Calculated properties

crystal & space group & theory & result \\
\hline
rhombohedral Sc$_{15}$Zn$_8$YO$_{32}$ & R$\bar{3}$m, #166 & HSE06 & cell volume (hexagonal axes) 2021 Å³; number of atoms in the cell 168 \\
TiOsP & P-62m & r2SCAN & cell volume 124.5 Å³; number of formula units Z 3 \\
monoclinic GaInP$_2$ & Cm, #8 & r2SCAN & cell volume 553.2 Å³; number of formula units Z 6 \\
orthorhombic BaF$_6$ & Fddd, #70 & r2SCAN & cell volume 961.0 Å³; number of formula units Z 8; volume per atom 17.16 Å³ \\
Cu3Ge & Pm-3m & r2SCAN & cell volume 49.52 Å³; number of atoms in the cell 4; volume per atom 12.38 Å³ \\
RbTlV2O6 & Pm & PBE+U & cell volume (10 atoms) 164.8 Å³; volume per atom 16.48 Å³ \\
trigonal Y$_3$PTe$_2$ & P$\bar{3}$m1, #164 & r2SCAN & cell volume 162.5 Å³; number of atoms in the cell 6; volume per atom 27.09 Å³ \\
LiAgZnSiSe3Te & P1 & HSE06 & cell volume 198.9 Å³; number of formula units Z 1; volume per atom 24.86 Å³ \\
cubic Pd$_3$V & Pm$\bar{3}$m, #221 & PBEsol & cell volume 56.54 Å³; number of formula units Z 1 \\
cubic SnAu$_4$Sc & F$\bar{4}$3m, #216 & PBEsol & cell volume (24 atoms) 465.0 Å³ \\
monoclinic lithium tetrahydroborate (LiBH$_4$) & Cc, #9 & PBE & cell volume (24 atoms) 204.2 Å³; volume per atom 8.510 Å³ \\
rhombohedral AlAg & R$\bar{3}$m, #166 & PET-OMAD-S (machine-learned potential) & cell volume (hexagonal axes) 96.68 Å³; number of atoms in the cell 6; volume per atom 16.11 Å³ \\
trigonal InPbCsCl$_6$ & P312, #149 & r2SCAN & cell volume (9 atoms) 333.7 Å³ \\
tetragonal Au$_4$AgCa$_2$Ge$_3$ & P$\bar{4}$m2, #115 & r2SCAN & cell volume 208.2 Å³; number of atoms in the cell 10 \\
monoclinic scandium sesquitelluride (Sc$_2$Te$_3$) & P2$_1$/m, #11 & PBEsol & cell volume 288.2 Å³; number of atoms in the cell 10 \\
cubic VKBr$_6$ & F$\bar{4}$3m, #216 & PBEsol & cell volume 1023 Å³; number of formula units Z 4 \\
tetragonal In$_2$CuAuSe$_4$ & I$\bar{4}$, #82 & r2SCAN & cell volume (16 atoms) 416.7 Å³ \\
cubic barium nickelate & Pm-3m, no. 221 & PET-OMat-S (machine-learned potential) & cell volume (Z = 1) 65.76 Å³ \\
triclinic C$_7$H$_{14}$Cl$_2$N$_4$O$_2$Zn & P$\bar{1}$, #2 & r²SCAN+rVV10 & cell volume (Z = 2) 600.6 Å³ \\
Hf3BN2 & Immm & vdW-DF-cx & cell volume (Z = 2) 147.3 Å³ \\
Co3PtPdNi7 & Pmmm & PBEsol & cell volume 134.8 Å³; number of formula units Z 1 \\
tetragonal PdSc$_2$Sb$_3$ & P$\bar{4}$m2, #115 & r2SCAN & cell volume 136.7 Å³; number of atoms in the cell 6 \\
monoclinic Mg$_{10}$SSe$_8$Te & Cm, #8 & PBEsol & cell volume 1056 Å³; number of atoms in the cell 40 \\
cubic Ti$_2$LaKO$_6$ & Fm$\bar{3}$m, #225 & SevenNet-l3i5 (machine-learned potential) & cell volume 486.3 Å³; number of atoms in the cell 40; volume per atom 12.16 Å³ \\